{"compound": "Ba2Sn", "space_group": "No. 12", "method": "DFT-HSE06", "cell volume V [Å³]": 1020, "number of formula units Z": 8}
{"compound": "Fe7GaAl4", "space_group": "No. 164", "method": "DFT-r2SCAN", "unit cell volume (Z = 1) [Å³]": 150.6}
{"compound": "KAuI6", "space_group": "No. 2", "method": "r²SCAN+rVV10", "unit cell volume (8 atoms) [Å³]": 324.5}
{"compound": "ZrCu2Zn", "space_group": "No. 225", "method": "DFT-PBEsol", "unit cell volume [Å³]": 229.6, "number of atoms in the cell": 16, "volume per atom [Å³]": 14.35}
{"compound": "Sr2PdZrO6", "space_group": "No. 14", "method": "DFT-r2SCAN", "volume of the unit cell [Å³]": 258.8, "number of formula units Z": 2}
{"compound": "Sm3SbO3", "space_group": "C2/m", "method": "r²SCAN+rVV10", "conventional cell volume [Å³]": 555.5, "number of atoms in the cell": 28}
{"compound": "SrOs4Sb12", "space_group": "No. 204", "method": "r²SCAN+D3(BJ)", "volume of the unit cell (34 atoms) [Å³]": 813.8, "volume per atom [Å³]": 23.94}
{"compound": "CoSi2Bi", "space_group": "No. 2", "method": "r²SCAN+rVV10", "unit cell volume [Å³]": 1486, "number of formula units Z": 20}